PuGa2 (space group P6/mmm) / r²SCAN / Im ε_inter at ħω = 3 eV: 18 / Im ε_inter at ħω = 5 eV: 9.2
Sc2ZrCo (space group Pnma) / r²SCAN / calculated density: 4.94 g/cm³ / decomposition energy (negative if stable): 49 meV/atom / cohesive energy Ec: 4.74 eV/atom / DOS(EF): 1.02 per eV per atom
K2LaBr5 (space group Pnma) / r2SCAN+rVV10 / electric field gradient (EFG) Vzz at potassium nuclei: 0.75 ×10²¹ V/m² / K quadrupolar asymmetry parameter ηQ: 0.90 / unsigned quadrupole coupling constant (QCC) of K: 1.10 MHz / highest nuclear quadrupole resonance frequency of potassium: 0.620 MHz / electric field gradient (EFG) Vzz at lanthanum nuclei: -5.28 ×10²¹ V/m² / La quadrupolar asymmetry parameter ηQ: 0.92
cubic Mo3Ge (100) grown on δ-Ni2Si (001) / r2SCAN+rVV10 / work of separation (WoS): 4.49 J/m^2 / shortest nearest-neighbour distance across the interface: 2.29 Å / ΔΦ (film relative to the substrate): -0.660 eV
MnH10C8O12 (space group P-1) / r2SCAN+U+rVV10 / me*: 3.20 m0
PdO2 (palladium(IV) oxide) (space group P4_2/mnm) / r²SCAN / magnetic moment at the Pd site: 0.05 μB / magnetic moment at the O site: 0.04 μB
MgNdNi2P2 (space group P-3m1) / SevenNet-l3i5 (machine-learned potential) / V/N: 15.7 Å³ per atom
Ag3Ge5P6 (space group I-43m) / r²SCAN (remark: signs depend on the cell's orientation) / NLO coefficient d14: -16.0 pm/V
MnInCl6 (space group C2) / r2SCAN + spin-orbit coupling / spin magnetisation: 0.24 T
Ru2TiSn (space group P4/mmm) / r²SCAN / electric field gradient (EFG) Vzz at ruthenium nuclei: -2.60 ×10²¹ V/m² / Ru quadrupolar asymmetry parameter ηQ: 0.91 / unsigned quadrupole coupling constant (QCC) of Ru: 29.0 MHz / highest nuclear quadrupole resonance frequency of ruthenium: 7.77 MHz / electric field gradient (EFG) Vzz at titanium nuclei: -2.13 ×10²¹ V/m² / Ti quadrupolar asymmetry parameter ηQ: 0.00
inverse spinel nickel gallium oxide (space group Imma) / r2SCAN+U / antiferromagnetic ordering temperature: 19 K / TMF: 33 K / Curie–Weiss temperature: -16 K
GdRuO3 (space group Pnma), u: 6.5, double counting: following, bands: pbesol, kelvin: 600 / PBEsol+DMFT at 600 K with U = 6.5 eV, paramagnetic / computed paramagnetic-phase band gap from dynamical mean-field theory: 0.0 eV / DMFT long-time local moment along one axis in the paramagnetic state, maximum over sites: 0.89 μB / largest single-axis instantaneous local moment from dynamical mean-field theory: 1.41 μB
LaZnGa3 (space group I4mm) / r²SCAN / optical absorption per unit volume of a small spherical particle in water between 400 and 700 nm: 11 μm²/μm³ / optical absorption per unit volume of a small spherical particle in water between 700 and 1350 nm: 4.1 μm²/μm³
MoPd12Al3 (space group P4/mmm) / r²SCAN / ⟨V_Bader⟩(Mo): 13.2 Å³ / ⟨V_Bader⟩(Pd): 16.5 Å³ / ⟨V_Bader⟩(Al): 7.5 Å³
SrAu2SnSe4 (space group I222), V_{Au} defect, in the growth environment that most promotes this defect / r2SCAN+rVV10 with HSE06 band edges / formation energy E_f of the defect with charge 0 for a Fermi level at the top of the valence band: 0.43 eV / formation energy E_f of the defect with charge -1 for a Fermi level at the top of the valence band: 0.47 eV
Mg2InSbN4 (space group Pmn2_1), evaluated at temperature T = 600 K / r²SCAN / lattice thermal conductivity (kL): 21 W/m-K / κ_lat without phonon-isotope scattering: 21 W/m-K / phonon thermal conductivity for a grain size of 100 nm: 9.6 W/m-K / thermal diffusivity due to phonons: 7.6 mm²/s / volumetric specific heat at constant volume: 2.73 MJ/(m³ K) / anharmonic phonon linewidth as a percentage of phonon frequency (weighted by heat capacity): 1.1